Computed values

Crystal  Symmetry  Functional  Result
BaLa2Co  R-3m  PBEsol+DMFT  γ 7.624 mJ/(mol K²)
CaLaCo4As4  P4/mmm  DFT-r2SCAN  ΔE_hull 33 meV atom⁻¹; cohesive energy 4.32 eV/atom; DOS at EF 0.49 per eV per atom; γ_bare 11.6 mJ/(mol K²); density ρ 7.07 g/cm³